Simulation summary

stannite CdCu2SiTe4, +1.5% (001) biaxial strain / HSE / strain normal to the (001) plane -1.813 %
tetragonal ordered Mg0.5Zn0.5BeS2 (P-42m, No. 111), +2% (001) biaxial strain / HSE / strain normal to the (001) plane -1.961 %
tetragonal AgNbO4Zn (I-4, No. 82), -1.5% (001) biaxial strain / HSE / strain normal to the (001) plane 2.030 %
tetragonal FeIr2Zn (P4/mmm, No. 123), +3% (001) biaxial strain / GGA-PBEsol / strain normal to the (001) plane -4.142 %
tetragonal GdScSi (I4/mmm, No. 139), +3% (001) biaxial strain / GGA-PBEsol / strain normal to the (001) plane -1.389 %
Sc5IrIn4 (P4/mmm), +0.5% biaxial strain in the (001) plane / r²SCAN / strain normal to the (001) plane -0.676 %